DFT results

compound & space group & functional & result \\
\hline
tetragonal SrTiN$_{2}$ & I$\bar{4}$2d, No. 122 & r2SCAN-L & unit-cell volume (16 atoms) 249.6 Å³ \\
Cs2PtAs2 & Cmcm & HSEsol & unit-cell volume 699.6 Å³; number of formula units Z 4; volume per atom 34.98 Å³ \\
orthorhombic CsCoAlF$_{6}$ & Imma, No. 74 & DFT-HSE06 & unit-cell volume 531.0 Å³; number of atoms in the cell 36 \\
FrInPb & P4/nmm & DFT-r2SCAN & unit-cell volume (6 atoms) 249.5 Å³ \\
CsDyRu4Ge2As2 & P4/mmm & DFT-r2SCAN & unit-cell volume (Z = 1) 212.6 Å³; volume per atom 21.26 Å³ \\
orthorhombic Ti$_{2}$NbCN$_{2}$ & Imm2, No. 44 & optPBE-vdW & unit-cell volume (12 atoms) 123.7 Å³; volume per atom 10.30 Å³ \\
tetragonal Ti$_{2}$Ge & I4/mmm, No. 139 & DFT (LDA) & unit-cell volume (Z = 2) 90.91 Å³ \\
MgGeO3 & P21/m & rev-vdW-DF2 & unit-cell volume 122.5 Å³; number of atoms in the cell 10; volume per atom 12.25 Å³ \\
trigonal Hf$_{2}$TeS$_{3}$ & P$\bar{3}$m1, No. 164 & r2SCAN+D3(BJ) & unit-cell volume 299.9 Å³; number of formula units Z 2; volume per atom 24.99 Å³ \\
rhombohedral KNbO3 & R3m & DFT-PBEsol & unit-cell volume (hexagonal axes) 192.7 Å³; number of formula units Z 3 \\
orthorhombic LiSnAsTe & Pca2$_{1}$, No. 29 & DFT-r2SCAN & unit-cell volume (16 atoms) 476.3 Å³ \\
tetragonal LiCuSb & P4/nmm, No. 129 & DFT-r2SCAN & unit-cell volume (Z = 2) 108.2 Å³ \\